Simulation summary

* monoclinic Mg2Co2Ga3 (space group #12), +1% equibiaxial strain in (001): r²SCAN longest distance from Ga to its first shell of neighbours 3.188 Å, strain normal to the (001) plane -0.930 %